KBiO2 (potassium bismuth oxide) [C2/c, No. 15], (010) slab, outermost layer K, subsurface Bi by DFT-r2SCAN => out-of-plane displacement of outer potassium atoms (positive away from the slab centre) -0.06 Å
BaGeSiS4 [P21/m, No. 11], (001) slab, outermost layer 2 S, subsurface BaGeSi by r2SCAN+rVV10 => out-of-plane displacement of outer sulfur atoms (positive away from the slab centre) 0.03 Å